Calculated properties

Cu2In2S3Te [C2], under an applied pressure of 2 GPa by LDA -> theoretical bandgap 0.22 eV
N4Sc3Zr3 [C2/m] by r2SCAN with the coupling to phonons -> linear specific heat coefficient γel (r2SCAN, incl. any SOC correction) 17.29 mJ/(mol K²)
Cu2Ga7Sc3 [R-3m] by r2SCAN -> Im ε_inter at ħω = 0.5 eV 42, Im ε_inter at ħω = 0.75 eV 26, Im ε_inter at ħω = 1 eV 25, Im ε_inter at ħω = 1.25 eV 30, Im ε_inter at ħω = 1.5 eV 30, Im ε_inter at ħω = 2 eV 33
CaPRh [P63/mmc] by PET-OMat-S (machine-learned potential) (remark: without LO-TO splitting) -> highest phonon wavenumber at q = 0 (without LO–TO splitting) 363 cm⁻¹
Mo2O11V2 [R-3m] by r2SCAN + spin-orbit coupling -> spin-orbit-induced spin splitting in the valence band 0.00 meV, valence-band linear Rashba/Dresselhaus spin-splitting coefficient 0.00 eV Å, spin-orbit-induced spin splitting in the conduction band 0.00 meV, conduction-band spin-splitting coefficient α 0.00 eV Å
a-Ti0.38Si0.34Ge0.28O2 by r2SCAN with HSE06's shift (remark: a learned potential made the glass) -> theoretical E_Tauc 4.767 eV, n at 633 nm 1.790
HK5O5Si [C2/m] by r2SCAN -> K 3p PDOS per atom integrated over occupied states 6.0, occupied K 3p band center relative to the valence band maximum -12.52 eV, H 1s PDOS per atom integrated over occupied states 0.3, occupied H 1s band center relative to the valence band maximum -5.08 eV, Si 3p PDOS per atom integrated over occupied states 0.9, occupied Si 3p band center relative to the valence band maximum -2.92 eV
CaMn2O8 [P-3m1] by r2SCAN+D3(BJ) -> lowest optical phonon frequency at Γ (imaginary shown as negative) 54.58 cm⁻¹
GeLa2Ni2Si [P-6m2] by HSE06 -> density of electronic states g(E) within roughly 0.4 eV on either side of the Fermi level 0.617 states/eV per atom
La3O4Te [P4/mmm] by r2SCAN -> formation energy -3.25 eV/atom
CaIrIn2Ga2 [Pmma] by r2SCAN -> mean Bader basin volume V_Bader of Ca 14.7 Å3, mean Bader basin volume V_Bader of Ir 24.0 Å3, mean Bader basin volume V_Bader of In 25.0 Å3, mean Bader basin volume V_Bader of Ga 17.5 Å3
HfCo2Si2 [I4/mmm] by r2SCAN -> magnetization M 0.00 μB/atom
SrCmVO4 [Aem2] by r2SCAN+U -> electron band mass 2.40 m₀
GaAlTeO6 [Cmmm], temperature: 300 by Boltzmann equation in PET-MAD, on a structure that the potential relaxed and DFT didn't -> average κL at 300 K (MLIP, BTE) 23.37 W m-1 K-1, lattice thermal conductivity along the most conductive direction at 300 K from the Boltzmann transport equation with a machine-learned potential 26.00 W m-1 K-1, phonon thermal conductivity κph in the direction where it is lowest, from the Boltzmann equation with an ML potential at 300 K 21.24 W m-1 K-1, κL anisotropy (max/min) at 300 K from the phonon BTE with an ML potential 1.22, average isotopically pure lattice thermal conductivity at 300 K (BTE, machine-learning potential) 23.85 W m-1 K-1, phonon ⟨Γ/ω⟩ at 300 K (MLIP, BTE) 0.90 %
Ca3CuAu3 [C2/m] by r2SCAN -> ρ × λ (worst axis) 25.6 ×10⁻¹⁶ Ω m²
AuCaLaSi3 [Fmmm] by r2SCAN -> mean Bader basin volume V_Bader of Ca 14.3 Å3, mean Bader basin volume V_Bader of La 22.4 Å3, mean Bader basin volume V_Bader of Au 28.2 Å3, mean Bader basin volume V_Bader of Si 22.4 Å3